First-principles data

| Crystal | Symmetry | Case | Method | Remark | Result |
|---|---|---|---|---|---|
| Fe5SbAs3 | #44 | under +4.5% shear between [001] and [100] | PBEsol+DMFT | - | largest lasting moment of a d shell in the paramagnet 1.411 μB; largest instantaneous moment of a d shell 2.133 μB; mass enhancement of the quasiparticles 2.476 |
| chi-WCo3 | - | - | PBEsol+DMFT | - | largest lasting moment of a d shell in the paramagnet 0.232 μB; largest instantaneous moment of a d shell 1.462 μB |
| r-TiAl2 | - | 10 GPa | PBEsol+DMFT | - | largest lasting moment of a d shell in the paramagnet 0.094 μB; largest instantaneous moment of a d shell 1.651 μB; mass enhancement of the quasiparticles 1.132 |
| ordered Hf0.5Ti0.5S0.5SeTe0.5 | #6 | under +6.75% shear between [001] and [010] | PBEsol+DMFT | - | largest lasting moment of a d shell in the paramagnet 0.031 μB; largest instantaneous moment of a d shell 1.488 μB; mass enhancement of the quasiparticles 1.081 |
| ordered Hf0.5Zr0.5Fe2 | #216 | neutral V_Hf center, supercell of 24 atoms | PBEsol+DMFT | - | largest lasting moment of a d shell in the paramagnet 1.200 μB; largest instantaneous moment of a d shell 2.128 μB |
| CuNb2O6 | - | (100)-oriented film, roughly 11 angstroms thick, using the ordered phase's crystallographic axes, outermost oxygen atoms replaced by selenium | PBEsol+DMFT | - | largest lasting moment of a d shell in the paramagnet 0.852 μB; largest instantaneous moment of a d shell 1.470 μB |
| Pt2NiCu5 | R3m | (11-20) surface, 3.9 Å film | PBEsol+DMFT | - | largest lasting moment of a d shell in the paramagnet 0.716 μB; largest instantaneous moment of a d shell 1.028 μB |
| Hf8Ru3Pt | #123 | - | PBEsol+DMFT | - | largest lasting moment of a d shell in the paramagnet 0.077 μB; largest instantaneous moment of a d shell 1.461 μB; mass enhancement of the quasiparticles 1.032 |
| SnCoGe | #216 | - | PBEsol+DMFT | - | largest lasting moment of a d shell in the paramagnet 0.098 μB; largest instantaneous moment of a d shell 1.331 μB; mass enhancement of the quasiparticles 1.217 |
| Heusler FeCo2Ge | - | - | PBEsol+DMFT | - | largest lasting moment of a d shell in the paramagnet 2.540 μB; largest instantaneous moment of a d shell 2.735 μB |
| FeSbS | #14 | - | PBEsol+DMFT | - | largest lasting moment of a d shell in the paramagnet 0.017 μB; largest instantaneous moment of a d shell 1.632 μB |
| Pd5In | #155 | - | PBEsol+DMFT | - | largest lasting moment of a d shell in the paramagnet 0.037 μB; largest instantaneous moment of a d shell 0.688 μB; mass enhancement of the quasiparticles 1.091 |
| NiPd4Se | #12 | at the lattice parameters of Pd4PtSe | PBEsol+DMFT | - | largest lasting moment of a d shell in the paramagnet 0.755 μB; largest instantaneous moment of a d shell 1.057 μB |
| VMnGa | #107 | - | PBEsol+DMFT | - | largest lasting moment of a d shell in the paramagnet 0.391 μB; largest instantaneous moment of a d shell 1.967 μB; mass enhancement of the quasiparticles 1.425 |
| MgTiZnGa | #47 | - | PBEsol+DMFT | - | largest lasting moment of a d shell in the paramagnet 0.286 μB; largest instantaneous moment of a d shell 1.743 μB; mass enhancement of the quasiparticles 1.277 |
| Ti2HfNbC4 | #99 | at the lattice parameters of Ti2TaNbC4 | PBEsol+DMFT | - | largest lasting moment of a d shell in the paramagnet 0.051 μB; largest instantaneous moment of a d shell 1.641 μB; mass enhancement of the quasiparticles 1.042 |
| Pd4Au5 | #139 | - | PBEsol+DMFT | - | largest lasting moment of a d shell in the paramagnet 0.024 μB; largest instantaneous moment of a d shell 0.631 μB; mass enhancement of the quasiparticles 1.041 |
| wolframite-type NiMoO4 | #13 | Li_Ni center, with 12.5% lithium | PBEsol+DMFT | not the ground state | largest lasting moment of a d shell in the paramagnet 1.751 μB; largest instantaneous moment of a d shell 1.837 μB |
| Hg3Ni4Si | #123 | 9 GPa | PBEsol+DMFT | - | largest lasting moment of a d shell in the paramagnet 0.091 μB; largest instantaneous moment of a d shell 0.930 μB; mass enhancement of the quasiparticles 1.346 |
| CaRh3SnGe | #187 | - | PBEsol+DMFT | - | largest lasting moment of a d shell in the paramagnet 0.058 μB; largest instantaneous moment of a d shell 1.122 μB; mass enhancement of the quasiparticles 1.087 |
| CoPdAu2In | P3m1 | -2% uniaxial strain along [0001] | PBEsol+DMFT | - | largest lasting moment of a d shell in the paramagnet 1.914 μB; largest instantaneous moment of a d shell 1.988 μB |
| LiNi2P2 | #139 | Mg_Li center, 1 out of 5 | PBEsol+DMFT | - | largest lasting moment of a d shell in the paramagnet 0.062 μB; largest instantaneous moment of a d shell 0.984 μB |
| Mn3SnGe2 | #191 | - | PBEsol+DMFT | - | largest lasting moment of a d shell in the paramagnet 2.015 μB; largest instantaneous moment of a d shell 2.657 μB |
| BaPbHfNbO6 | I-4m2 | - | PBEsol+DMFT | - | largest lasting moment of a d shell in the paramagnet 0.404 μB; largest instantaneous moment of a d shell 1.477 μB; mass enhancement of the quasiparticles 1.390 |
| Mg2Hf2Ti | #139 | - | PBEsol+DMFT | - | largest lasting moment of a d shell in the paramagnet 0.081 μB; largest instantaneous moment of a d shell 1.624 μB; mass enhancement of the quasiparticles 1.039 |
| Cs2TlMnCl6 | Fm-3m | (110) surface, 11.2 Å film | PBEsol+DMFT | - | largest lasting moment of a d shell in the paramagnet 4.810 μB; largest instantaneous moment of a d shell 4.829 μB |
| CaCrRh2 | #123 | 12 GPa | PBEsol+DMFT | - | largest lasting moment of a d shell in the paramagnet 2.004 μB; largest instantaneous moment of a d shell 2.724 μB |
| TaMo4CN4 | P3m1 | - | PBEsol+DMFT | - | largest lasting moment of a d shell in the paramagnet 0.114 μB; largest instantaneous moment of a d shell 1.698 μB |
| Fe4PtPd3 | #123 | - | PBEsol+DMFT | - | largest lasting moment of a d shell in the paramagnet 2.792 μB; largest instantaneous moment of a d shell 2.932 μB |
| Mn2Fe2PdPt | P2/m | - | PBEsol+DMFT | not the ground state | largest lasting moment of a d shell in the paramagnet 3.670 μB; largest instantaneous moment of a d shell 3.808 μB |
| CrRu2Ir6 | #12 | +1.6% equibiaxial strain in (001) | PBEsol+DMFT | - | largest lasting moment of a d shell in the paramagnet 0.450 μB; largest instantaneous moment of a d shell 2.114 μB; mass enhancement of the quasiparticles 1.133 |
| TaNbCN | #25 | at the lattice parameters of TaWCN | PBEsol+DMFT | - | largest lasting moment of a d shell in the paramagnet 0.080 μB; largest instantaneous moment of a d shell 1.634 μB; mass enhancement of the quasiparticles 1.040 |